DFT results

BiSb3Se6 (P21/m) was studied in r2SCAN shifted to the HSE06 gap+SOC, where its calculated E_onset − Eg equals 0.27 eV, its direct-transition absorption onset at α = 10 × 10⁴ cm⁻¹ equals 1.37 eV, its α_direct at λ = 589 nm equals 39 per μm and its photovoltaic efficiency limit of a 0.5 μm film from direct optical transitions equals 15.0 %.
Within DFT-r2SCAN, the (101) surface of Ti4Nb3Al9 (P4/mmm) is found to have a γ_surf of 1.72 J m-2.
Within DFT-r2SCAN, Rb7Na6Cu30Au14 (P4/mmm) is found to have a density ρ of 8.43 g/cm³, an energy relative to the most stable decomposition products of 68 meV/atom, an E_coh of 3.19 eV/atom and a N(EF) of 0.24 per eV per atom.
Pt5AlSn (P4/mmm) was studied in PET-OMat-S (machine-learned potential), where its softest optical mode frequency at q = 0 (negative if unstable) equals 64.65 cm⁻¹.
Within DFT-PBEsol, LiCuZnHfS4 (P222) (uniaxial [010] strain of +2%) is found to have a volume per atom of 20.0 Å^3/atom.
A substitutional Ga impurity at the Al site next to a substitutional S impurity at the N site in AlN was studied in PBE0, where its (+/0) defect level above the top of the valence band equals 5.57 eV and its (0/−) defect level above the top of the valence band equals 5.67 eV.
Within DFT-r2SCAN, CmAlH6 (R-3m) is found to have a number of electrons in occupied 1s states per H atom of 1.1 and a centroid of the occupied H 1s PDOS (E_VBM = 0) of -3.13 eV.
Within DFT-r2SCAN, Lu4Zr3O12 (P1) is found to have a highest polar LO phonon frequency of 725 cm⁻¹.
Within DFT-r2SCAN, MnCu4Sn (F-43m) is found to have a Vzz(Mn) of -0.18 ×10²¹ V/m², a η of the EFG at Mn of 0.00, a size of the Mn NMR quadrupolar coupling CQ of 1.47 MHz, a max. NQR freq. (Mn) of 0.442 MHz, a Vzz(Cu) of -6.59 ×10²¹ V/m² and a η of the EFG at Cu of 0.00.
AgSbSCl2 (Cmcm) was studied in r2SCAN+rVV10, where its calculated band gap Eg equals 1.03 eV.
Within DFT-PBEsol, CeFe2Mg3 (P6/mmm) (remark: doubtful) is found to have a density ρ of 4.702 g/cm³, a mean nearest-neighbour distance of 2.787 angstrom, a lattice parameter along the a axis of 5.395 angstrom, a lattice parameter c of 4.550 angstrom and an average distance from the Mg site to its 8 nearest neighbors of 2.727 angstrom.
Within DFT-r2SCAN, ordered Pd3In0.5Al0.5 (P4/mmm) is found to have an interband contribution to ε2 at 3 eV of 11 and an interband contribution to ε2 at 5 eV of 5.6.